Calculated properties

When neutral Va_Si (next to 1 Ge, 4 Si and 5 W) in W3GeSi5 [Fmm2, orthorhombic] (27-atom simulation cell, with respect to the elemental phases) is calculated with PBEsol, the E_form is 2.71 eV.